DFT results

CAM-B3LYP predicts that CdHg<sub>6</sub>SeS<sub>6</sub> in Imm2, orthorhombic has a cell volume (Z = 2) of 744.4 Å³.

r2SCAN+rVV10 gives zinkosite (zinc sulphate) a volume of the conventional unit cell (24 atoms) of 269.3 Å³ and a volume per atom of 11.22 Å³.

SCAN+rVV10 gives Ga<sub>3</sub>AlAs<sub>2</sub>Bi<sub>2</sub> in Pmm2, orthorhombic a unit cell volume of 214.0 Å³, a number of formula units Z of 1 and a volume per atom of 26.75 Å³.

DFT (PBE) predicts that Cs<sub>8</sub>Tl<sub>3</sub>In<sub>3</sub> in R3, rhombohedral has a volume of the conventional unit cell (hexagonal axes) of 3071 Å³ and a number of formula units Z of 3.

DFT (PBEsol) gives NiAs-type titanium(II) sulfide a unit cell volume of 57.07 Å³ and a number of atoms in the cell of 4.

DFT (r2SCAN) predicts that Hf5ZnB8 in Pmma has a cell volume of 307.4 Å³ and a number of formula units Z of 2.

DFT (PBEsol) predicts that hexagonal Ni<sub>2</sub>In has a unit-cell volume of 80.74 Å³, a number of atoms in the cell of 6 and a volume per atom of 13.46 Å³.

r2SCAN+rVV10 gives CsRbNi<sub>9</sub>In<sub>11</sub> in P-3m1, trigonal a unit cell volume of 920.0 Å³ and a number of formula units Z of 2.